First-principles data

| Crystal | Symmetry | Theory | Remark | Result |
|---|---|---|---|---|
| intermetallic YCo | Cmcm | DFT (PBEsol) | - | unit cell volume (Z = 4) 153.9 Å³ |
| strontium rhodium zinc nitride (Sr<sub>2</sub>RhZnN) | P4/mmm | WC | - | unit cell volume (Z = 1) 105.0 Å³ |
| HBO<sub>2</sub> (metaboric acid) | Cc | r2SCAN+rVV10 | - | unit cell volume (16 atoms) 107.8 Å³ |
| LaTaN2O | Pbcm | SevenNet-l3i5 (machine-learned potential) | - | unit cell volume (Z = 4) 268.3 Å³; volume per atom 13.42 Å³ |
| La2GeH2 | I4/mmm | r2SCAN meta-GGA | - | unit cell volume (10 atoms) 192.2 Å³ |
| aluminum indium sulfide (AlIn<sub>3</sub>S<sub>4</sub>) | Pm | r2SCAN meta-GGA | doubtful: it relaxed to a cell whose proportions differ from the given one's by over 8% | unit cell volume 194.9 Å³; number of formula units Z 1 |
| barium cadmium germanide (Ba<sub>3</sub>Cd<sub>4</sub>Ge<sub>2</sub>) | C2/m | PET-MAD-S 1.6 (machine-learned potential) | - | unit cell volume 567.5 Å³; number of atoms in the cell 18; volume per atom 31.53 Å³ |
| titanium niobium carbide (TiNbC<sub>2</sub>) | R-3m | DFT (PBEsol) | - | unit cell volume (hexagonal axes, 12 atoms) 125.5 Å³; volume per atom 10.46 Å³ |
| BaSi | Cmcm | r2SCAN meta-GGA | - | unit cell volume 252.8 Å³; number of atoms in the cell 8 |
| NiAl<sub>3</sub> (nickel trialuminide) | Cmcm | r2SCAN meta-GGA | - | unit cell volume 230.9 Å³; number of atoms in the cell 16 |
| Cd<sub>2</sub>Ge<sub>2</sub>P<sub>3</sub>Sb | C2 | r2SCAN meta-GGA | - | unit cell volume 391.8 Å³; number of formula units Z 2 |
| lanthanum aluminum telluride (La<sub>2</sub>AlTe) | Cmcm | r2SCAN+rVV10 | - | unit cell volume (Z = 4) 513.1 Å³ |
| magnesium zinc oxide (MgZnO<sub>2</sub>) | F-43m | DFT (PBEsol) | - | unit cell volume 756.5 Å³; number of formula units Z 16 |
| ZnSiBiSb | I2<sub>1</sub>2<sub>1</sub>2<sub>1</sub> | HSE06 hybrid DFT | - | unit cell volume 462.1 Å³; number of formula units Z 4; volume per atom 28.88 Å³ |
| intermetallic TcOsAl<sub>2</sub> | P4/mmm | r2SCAN meta-GGA | - | unit cell volume 220.6 Å³; number of atoms in the cell 16; volume per atom 13.79 Å³ |
| sodium cobalt copper hydride (Na<sub>2</sub>CoCuH<sub>6</sub>) | P-3m1 | r2SCAN meta-GGA | - | unit cell volume 100.6 Å³; number of atoms in the cell 10 |
| Nb<sub>2</sub>InC (niobium indium carbide) | R3m | r2SCAN meta-GGA | - | unit cell volume (hexagonal axes) 189.3 Å³; number of atoms in the cell 12 |
| YRhAuIn | Pmmm | HSE06 hybrid DFT | - | unit cell volume (Z = 1) 78.36 Å³ |
| Li4YP2 | R-3m | r2SCAN+D4 | - | unit cell volume (hexagonal axes) 324.7 Å³; number of formula units Z 3 |
| intermetallic IrNiIn<sub>4</sub> | P4/mmm | HISS | - | unit cell volume (Z = 1) 121.5 Å³; volume per atom 20.25 Å³ |
| InGaPAs | P2221 | HSE06 hybrid DFT | - | unit cell volume 193.9 Å³; number of atoms in the cell 8 |
| CuZn3InS5 | Cm | r2SCAN meta-GGA | - | unit cell volume (Z = 2) 405.0 Å³ |
| platinum copper germanide (Pt<sub>5</sub>CuGe<sub>3</sub>) | I-4m2 | r2SCAN meta-GGA | - | unit cell volume (Z = 2) 295.4 Å³ |
| SbH<sub>4</sub>Br | P4/nmm | vdW-DF3-opt2 | - | unit cell volume 176.3 Å³; number of formula units Z 2 |